DFT results

At the DFT (r2SCAN) level, CsTiSe2 (No. 15) shows a volume of the unit cell of 575.2 Å³ and a number of atoms in the cell of 16.
At the DFT (r2SCAN) level, Ba3ZrSnPbO9 (No. 156) shows a unit cell volume of 223.1 Å³ and a number of atoms in the cell of 15.